Computed values

1. NaZrPO5 [C2/c]: r2SCAN mean distance d_avg of the 3 nearest atoms from the Na site 2.338 angstrom